With r2SCAN+U, we obtain for tetragonal Rb2KFeF5 (P4/nmm) a unit-cell volume of 326.7 Å³ and a number of atoms in the cell of 18. Calculations on Ag5CuPt2O8 (C2/m) with r2SCANh yield a cell volume V of 428.5 Å³ and a number of formula units Z of 2. Calculations on trigonal CaGdCu2Ge2 (P-3m1) with r2SCAN meta-GGA yield a volume of the unit cell of 120.9 Å³ and a number of atoms in the cell of 6. Calculations on monoclinic Cs2AgCuO2 (C2/m) with AM05 yield a unit cell volume (Z = 2) of 339.6 Å³.